Calculated properties

Calculations on ScK$_3$F$_6$ (I4/m) with HSE06+BSE yield an E$_b$ (lowest direct exciton) of 2.969 eV, an E$_{opt}$ (first bright exciton) of 6.061 eV and a refractive index n at 589 nm with electron-hole interaction of 1.488.
Calculations on RbKHgO2 (I4mm) with HSE06+BSE yield an E$_b$ (lowest direct exciton) of 1.700 eV and an E$_{opt}$ (first bright exciton) of 2.665 eV.
Calculations on BeO (P6$_3$/m) with HSE06+BSE yield an E$_b$ (lowest direct exciton) of 0.803 eV, an E$_{opt}$ (first bright exciton) of 7.509 eV and a refractive index n at 589 nm with electron-hole interaction of 1.685. Measurements on BeO (hexagonal, P63mc) find a refractive index of 1.72 (at 589 nm). Measurements on BeO (wurtzite, P63mc) find an exciton binding energy of 175 meV.
Calculations on KCN$_5$O$_2$ (Cc) (-1.5% biaxial strain in the (001) plane) with HSE06+BSE yield an E$_b$ (lowest direct exciton) of 3.748 eV and an E$_{opt}$ (first bright exciton) of 2.865 eV.
Calculations on hexagonal Gd2O3 (P-3m1) with HSE06+BSE (remark: doubtful) yield an E$_b$ (lowest direct exciton) of 0.786 eV and a refractive index n at 589 nm with electron-hole interaction of 2.094. Experimentally, Gd2O3 (C, Ia-3) has a refractive index of 1.977 (at 589 nm).
With HSE06+BSE, we obtain for SrLi$_2$SiO$_4$ (I$\bar{4}$2m) an E$_b$ (lowest direct exciton) of 0.872 eV, an E$_{opt}$ (first bright exciton) of 6.516 eV and a refractive index n at 589 nm with electron-hole interaction of 1.802.
Calculations on H$_2$P$_2$ZrO$_6$ (P$\bar{3}$m1) with HSE06+BSE yield an E$_b$ (lowest direct exciton) of 1.160 eV, an E$_{opt}$ (first bright exciton) of 5.510 eV and a refractive index n at 589 nm with electron-hole interaction of 1.806.
Calculations on pseudobrookite-type TiGa$_2$O$_5$ with HSE06+BSE yield an E$_b$ (lowest direct exciton) of 0.562 eV and a refractive index n at 589 nm with electron-hole interaction of 2.154.
Calculations on a two-dimensional (2D) nanosheet of Mo$_4$Se$_7$S (R3m) (1 layer) with G0W0+BSE yield an E$_b$ (lowest direct exciton) of 0.502 eV and an E$_{opt}$ (first bright exciton) of 1.899 eV.
With HSE06+BSE, we obtain for HP1-SiS$_2$ (+2.4% uniaxial strain along [010], other dimensions held) an E$_b$ (lowest direct exciton) of 0.816 eV, an E$_{opt}$ (first bright exciton) of 4.000 eV and a refractive index n at 589 nm with electron-hole interaction of 2.298.
Calculations on CuYF$_6$ (R$\bar{3}$m) with HSE06+BSE yield an E$_b$ (lowest direct exciton) of 2.541 eV and an E$_{opt}$ (first bright exciton) of 2.561 eV.
Calculations on ZnN$_4$H$_8$Cl$_2$ (C2/m) with HSE06+BSE yield an E$_b$ (lowest direct exciton) of 0.912 eV, an E$_{opt}$ (first bright exciton) of 5.792 eV, an E$_{onset}$ (α = 10 μm⁻¹) of 5.674 eV, a reflectance (589 nm) of 8.367 % and a real part of the complex refractive index at 589 nm of 1.814.
Calculations on NbYO$_4$ (I4$_1$/amd) with HSE06+BSE yield an E$_b$ (lowest direct exciton) of 0.829 eV, an E$_{opt}$ (first bright exciton) of 5.028 eV and a refractive index n at 589 nm with electron-hole interaction of 2.054.
Calculations on LiRbSeO$_4$ (F$\bar{4}$3m) with HSE06+BSE yield an E$_b$ (lowest direct exciton) of 2.591 eV, an E$_{opt}$ (first bright exciton) of 4.984 eV and a refractive index n at 589 nm with electron-hole interaction of 1.593.
With G0W0+BSE, we obtain for SnLiNaF$_6$ (P312) an E$_b$ (lowest direct exciton) of 2.685 eV, an E$_{opt}$ (first bright exciton) of 7.571 eV and a refractive index n at 589 nm with electron-hole interaction of 1.429.
With HSE06+BSE, we obtain for antiperovskite Li$_3$SeH (+1% biaxial strain in the (111) plane) an E$_b$ (lowest direct exciton) of 0.345 eV, an E$_{opt}$ (first bright exciton) of 4.599 eV and a refractive index n at 589 nm with electron-hole interaction of 2.617.
With HSE06+BSE, we obtain for ScK$_3$Cl$_6$ (R$\bar{3}$) an E$_b$ (lowest direct exciton) of 2.350 eV, an E$_{opt}$ (first bright exciton) of 3.895 eV and a refractive index n at 589 nm with electron-hole interaction of 1.759.
With HSE06+BSE, we obtain for C2H6Zn (P21/c) an E$_b$ (lowest direct exciton) of 1.387 eV, an E$_{opt}$ (first bright exciton) of 4.619 eV and a refractive index n at 589 nm with electron-hole interaction of 1.850.
With HSE06+BSE, we obtain for InHgCsF$_6$ (P312) an E$_b$ (lowest direct exciton) of 2.408 eV, an E$_{opt}$ (first bright exciton) of 3.557 eV and a refractive index n at 589 nm with electron-hole interaction of 1.554.
With HSE06+BSE, we obtain for HfSrO$_3$ (Cmcm) an E$_b$ (lowest direct exciton) of 0.542 eV and a refractive index n at 589 nm with electron-hole interaction of 2.039.
With HSE06+BSE, we obtain for a two-dimensional (2D) nanosheet of SnS (Cmc2$_1$) (1 layer) an E$_b$ (lowest direct exciton) of 0.634 eV and an E$_{opt}$ (first bright exciton) of 1.707 eV.
Calculations on CaO$_2$ (Cmcm) (on the lattice of SrO2) with HSE06+BSE yield an E$_b$ (lowest direct exciton) of 2.803 eV and an E$_{opt}$ (first bright exciton) of 3.939 eV.
Calculations on TiHfO$_4$ (P2$_1$/m) (on the lattice of HfSnO4) with HSE06+BSE yield an E$_b$ (lowest direct exciton) of 0.655 eV, an E$_{opt}$ (first bright exciton) of 3.919 eV and a refractive index n at 589 nm with electron-hole interaction of 2.446. In experiments on TiHfO4 (orthorhombic, Pbcn), the refractive index is 2.08 (film, at 550 nm, as deposited, XPS Hf:Ti 0.48:0.52).
Calculations on scheelite NbLaO$_4$ with HSE06+BSE (remark: doubtful) yield an E$_b$ (lowest direct exciton) of 0.868 eV, an E$_{opt}$ (first bright exciton) of 5.098 eV and a refractive index n at 589 nm with electron-hole interaction of 2.170. Experimentally, NbLaO4 (fergusonite, C2/c) has a refractive index of 2.187 (single crystal, greatest principal value).